Vashishta (force field) run on silica (C2221, #20) finished: cell volume V (Z = 8) = 344.7 Å³
r²SCAN run on Sr3Cu4Si2 (C2/m, #12) finished: unit cell volume = 379.4 Å³, number of formula units Z = 2